Computed values

* ordered Cd0.75Zn0.25Se (space group I-42m): r2SCAN0 volume of the conventional unit cell 430.7 Å³, number of atoms in the cell 16
* AcMg2Si2 (space group P4/mmm): r²SCAN unit cell volume (Z = 1) 114.8 Å³
* La12Ag3MgGe4S28 (space group P3): r2SCANh unit cell volume 1115 Å³, number of formula units Z 1
* Ca8LiPd3 (space group P422): r²SCAN cell volume V (Z = 1) 350.4 Å³
* KCu2MoBr8 (space group P-1): r2SCAN+U+rVV10 conventional cell volume 354.6 Å³, number of atoms in the cell 12, volume per atom 29.55 Å³
* CdHgZn4Se6 (space group P3m1): HSE06 conventional cell volume (Z = 1) 301.6 Å³
* Nb12ZnSn3 (space group Pmmm): r²SCAN cell volume V (Z = 1) 292.3 Å³, volume per atom 18.27 Å³
* YGe2TaO6 (space group Fm-3m): PBE unit cell volume (40 atoms) 575.9 Å³